PET-OMat-S (machine-learned potential) run on Sr2AgAs (space group R-3m) finished: cell volume V (hexagonal axes) = 416.9 Å³, number of formula units Z = 3
r²SCAN run on LaNi3Ge3 (space group P4/nmm) finished: cell volume V = 222.3 Å³, number of formula units Z = 2, volume per atom = 15.88 Å³
HSE06 run on Mg2Sc2Sn2O9 (space group P3c1) finished: cell volume V = 339.0 Å³, number of atoms in the cell = 30, volume per atom = 11.30 Å³
r²SCAN run on TiTa2W3 (space group P4/mmm) finished: cell volume V = 99.12 Å³, number of formula units Z = 1, volume per atom = 16.52 Å³
PBEsol run on TaNO (space group I4_1md) finished: cell volume V (12 atoms) = 156.5 Å³
r²SCAN run on ZrRuFeSn (space group P-43m) finished: cell volume V = 253.3 Å³, number of atoms in the cell = 16
r²SCAN run on CsCu5Se3 (space group Pmma) finished: cell volume V (18 atoms) = 370.6 Å³, volume per atom = 20.59 Å³
Vashishta (force field) run on alpha-quartz SiO2 (space group P3121) finished: cell volume V (Z = 3) = 113.2 Å³, volume per atom = 12.58 Å³
PBE run on W2Cr (space group P-3m1) finished: cell volume V (Z = 1) = 45.32 Å³
r2SCAN+rVV10 run on Nb16Sn5C12 (space group P-6m2) finished: cell volume V (Z = 1) = 455.1 Å³
PET-OMat-S (machine-learned potential) run on LaPd3B (space group Pm-3m) finished: cell volume V = 85.85 Å³, number of formula units Z = 1
r2SCAN+rVV10 run on SrBiSb (space group P2_1/m) finished: cell volume V (6 atoms) = 196.0 Å³, volume per atom = 32.66 Å³
N12 run on Cu2SnTe3 (space group Cm) finished: cell volume V = 340.7 Å³, number of atoms in the cell = 12
WC run on InAlSbAs (space group Pmm2) finished: cell volume V (4 atoms) = 113.3 Å³
PBEsol run on RbScF2Br2 (space group P4/mmm) finished: cell volume V = 148.2 Å³, number of atoms in the cell = 6, volume per atom = 24.70 Å³
AM05 run on Sn3Ge2SiN8 (space group Pm) finished: cell volume V (14 atoms) = 198.9 Å³
PBEsol run on Cu2Mn2AsSb (space group P4mm) (remark: not the ground state) finished: cell volume V = 91.10 Å³, number of formula units Z = 1
PBEsol run on AuHg2AlS4 (space group I-42m) finished: cell volume V (16 atoms) = 364.9 Å³
LDA run on AgCuZn2 (space group I-4m2) finished: cell volume V (8 atoms) = 106.8 Å³
AM05 run on B2 ScPd finished: cell volume V = 34.88 Å³, number of formula units Z = 1, volume per atom = 17.44 Å³
r²SCAN run on monoclinic CoGe finished: cell volume V (Z = 8) = 207.4 Å³
MACE-MPA-0 (machine-learned potential) run on Mg2Sn2Se3Te (space group Cm) finished: cell volume V = 420.6 Å³, number of formula units Z = 2
optB86b-vdW run on TiTaSe4 (space group P2/m) finished: cell volume V = 130.4 Å³, number of formula units Z = 1, volume per atom = 21.74 Å³
LDA run on ScAlN2 (space group P-6m2) finished: cell volume V = 45.14 Å³, number of formula units Z = 1
r²SCAN run on Ti2AuAl3 (space group P6_3/mmc) finished: cell volume V (12 atoms) = 192.5 Å³
r²SCAN run on wurtzite-stannite Cu2CdGeS4 (space group Pmn21) finished: cell volume V = 316.3 Å³, number of formula units Z = 2
PBEsol run on Sr4Ir6O19 (space group I23) finished: cell volume V = 791.1 Å³, number of formula units Z = 2
MACE-MPA-0 (machine-learned potential) run on BaSr2S3 (space group C2/m) finished: cell volume V = 717.0 Å³, number of formula units Z = 4
PET-OMAD-S (machine-learned potential) run on B3Ta3N8 (space group P-6) finished: cell volume V = 154.4 Å³, number of atoms in the cell = 14
SevenNet-l3i5 (machine-learned potential) run on bcc In finished: cell volume V (2 atoms) = 55.67 Å³, volume per atom = 27.83 Å³
r²SCAN run on rutile RuO2 finished: cell volume V (Z = 2) = 62.35 Å³
r²SCAN run on ScCuIn (space group P6_3/mmc) finished: cell volume V (Z = 2) = 112.2 Å³, volume per atom = 18.70 Å³